Formula & Space group & System & Theory & Remark & Result & expt. \\
\hline
Ba2SrCaP2O & Cmme & - & TPSS & doubtful: it includes the strain energy of another functional's geometry & formation energy from the elements -1.72 eV/atom & - \\
tetragonal Zr$_2$Fe$_2$Ir$_2$GaAl & P-4m2, no. 115 & - & r²SCAN & - & net spin moment 0.00 μB/atom & - \\
orthorhombic bismuth arsenate & Cmcm, no. 63 & - & r²SCAN & - & pressure derivative of the band gap -14.5 meV/GPa; computed dE_g/d ln V 0.78 eV; computed logarithmic volume derivative of the minimum direct bandgap -1.45 eV; hydrostatic bulk modulus 53.7 GPa & - \\
orthorhombic Ti$_3$TaRh$_4$ & Pmma, no. 51 & - & r²SCAN & - & formation energy from the elements -0.70 eV/atom & - \\
FeCoGe4 & Cmmm & - & r²SCAN & - & shear modulus G 61.5 GPa; Young modulus 157 GPa; Poisson ratio 0.28; calculated density 6.76 g/cm³; hydrostatic bulk modulus 116 GPa; A$_U$ 3.5 & - \\
hexagonal WC & P-6m2 & (10-10) surface, ending in W over C and, on the other side, ending in C over W & r²SCAN & - & averaged surface energy E$_{surf}$ 3.96 J/m^2; mean tensile surface stress averaged over in-plane directions 3.0 N/m & WC (P-6m2): mean surface energy 2.8 J/m² \\
cubic Mn$_4$Ir$_3$PtSn$_4$ & P-43m, no. 215 & moments aligned in the same direction & optPBE-vdW & - & maximum local spin moment 3.617 Bohr magnetons & - \\
rhombohedral Na$_4$In$_3$SbSe$_8$ & R-3m, no. 166 & - & r2SCAN+rVV10 & - & volume per atom 24.1 Å^3/atom & - \\